Simulation summary

Ba2PtCu6Ga [R-3m, no. 166] | r²SCAN | absolute value of eQV_zz/h at the copper nucleus 30.3 MHz | highest zero-field quadrupole resonance frequency of the Cu nuclei 15.7 MHz | EFG Vzz (Ga) 7.32 ×10²¹ V/m² | electric field gradient asymmetry η at the gallium nucleus 0.00 | absolute value of eQV_zz/h at the gallium nucleus 30.3 MHz | highest zero-field quadrupole resonance frequency of the Ga nuclei 15.1 MHz